Calculated properties

Task: estimate the r2SCAN+U result for CuFeF6 [R-3] (at 300 K).
Answer: 50% thermal conductivity accumulation frequency at 100 nm grain size 97 cm-1 and 90% thermal conductivity accumulation frequency at 100 nm grain size 307 cm-1

Q: What does r2SCAN+rVV10 give for TlCdAsBr6 [P312]?
A: The EFG tensor eigenvalue V_zz for Tl is -3.08 ×10²¹ V/m², the asymmetry parameter of the electric field gradient at Tl is 0.00, the EFG tensor eigenvalue V_zz for Cd is 0.48 ×10²¹ V/m², the asymmetry parameter of the electric field gradient at Cd is 0.00, the EFG tensor eigenvalue V_zz for As is 0.194 ×10²¹ V/m² and the asymmetry parameter of the electric field gradient at As is 0.00.

Q: What does r2SCAN+rVV10 give for Fm-3m KCl(110) on Pnma SnSe(100), fit 2?
A: The work of separation W_sep is 0.289 J m-2, the shortest film–substrate distance is 3.13 angstrom and the interface dipole (ID) is -0.516 eV.

Q: What does r2SCAN+rVV10 give for CH [C2/c, monoclinic] (without spin polarization)?
A: The ΔH_f is 0.0 eV per atom.

Q: What does HSE06+BSE give for Mg2ZnCdTi2O8 [Imm2, orthorhombic]?
A: The lowest direct exciton binding energy is 0.621 eV, the photon energy of the first optically allowed exciton resonance is 3.453 eV and the BSE refractive index at 589 nm is 2.184.

Task: estimate the r2SCAN with hybrid band edges result for amorphous P0.9Ca0.1O2.35 on GaN (remark: a learned potential made the glass; this method failed a lab check: barrier for electrons).
Answer: conduction band offset (CBO, P0.9Ca0.1O2.35 relative to GaN) 4.639 eV

Task: estimate the r2SCAN result for ScHf2NbCo8 [R3m, rhombohedral].
Answer: DOS at E_F with SOC 0.69 per eV per atom and cohesive energy E_c including the spin-orbit interaction 5.16 eV per atom

Q: What does HSE06 give for a KBr3(001) slab [P-1, triclinic] (film thickness 7.0 Å)?
A: The surface electron affinity is 3.6 eV.

Q: What does HSE06+BSE give for wolframite InTaO4 [P2/c]?
A: The lowest direct exciton binding energy is 0.538 eV and the BSE refractive index at 589 nm is 2.251.

Q: What does r2SCAN+rVV10 with HSE06 band edges give for V(Sn) in Cd2SnSiAs4 [I-4, tetragonal] (at the allowed chemical potentials that minimize its formation energy) (remark: further charges may be stable)?
A: The ΔH_f (E_F = E_VBM + E_g/2) is 2.02 eV.

Task: estimate the r2SCAN result for AgCNS [C2/c, monoclinic] (sheared by +4.5% between the [010] and [100] axes) (remark: doubtful: it relaxed to a cell whose proportions differ from the given one's by over 8%).
Answer: lowest ω_opt(Γ) (< 0 if imaginary) 22.95 cm-1, direction-averaged optical dielectric constant 4.408 and n_∞ (orientational average) 2.099

Q: What does r2SCAN+rVV10 give for Ba3TaP3O [Pnma, orthorhombic]?
A: The modulus of rigidity is 18.2 GPa, the elastic modulus is 48.3 GPa, the Poisson's coefficient ν is 0.32, the ρ is 4.85 g/cm^3, the hydrostatic bulk modulus is 45.4 GPa and the universal anisotropy index A^U is 1.1.

Task: estimate the r2SCAN with HSE06 band edges result for Sr(i) in Sr2TeF2 [I4/mmm, tetragonal] (remark: further charges may be stable).
Answer: emission FWHM at 300 K for hole capture in charge state +1 0.52 eV

Q: What does r2SCAN give for PdPt2Cu [P4/mmm]?
A: The modulus of rigidity is 59.1 GPa, the elastic modulus is 163 GPa, the Poisson's coefficient ν is 0.38, the ρ is 16.3 g/cm^3 and the hydrostatic bulk modulus is 220 GPa.

Task: estimate the r2SCAN result for RbMgAlS3 [Cmcm, orthorhombic].
Answer: electron density-of-states effective mass 0.63 m₀, effective density of states for electrons at T = 300 K 1.3e+19 cm⁻³, energy separation to the next conduction band 0.04 eV, effective mass of a hole (m*_h) 1.1 m₀, m*_DOS,h 2.5 m₀ and valence band effective density of states N_v at 300 K 1e+20 cm⁻³

Q: What does r2SCAN give for Cu3AsS4 [I-42m, tetragonal]?
A: The magnetic moment is 0.0 μB per atom.